DFT results

formula; symmetry; functional; remark; bulk over shear modulus; longitudinal sound speed [km/s]; transverse sound speed [km/s]; mean sound speed [km/s]; Debye temperature [K]; minimum lattice thermal conductivity [W/(m K)]
Ba2Cu6GaSi; R-3m; r2SCAN; metallic, and in good metals electrons carry most of the heat; 2.80; 4.05; 1.99; 2.24; 248; 0.62